Simulation summary

r2SCAN+rVV10 gives the LaAsTe(001)/BeO(10-10) interface a separation work of 0.834 J m-2, a shortest interatomic distance across the interface of 2.63 angstrom and an interfacial dipole shift of 0.322 eV.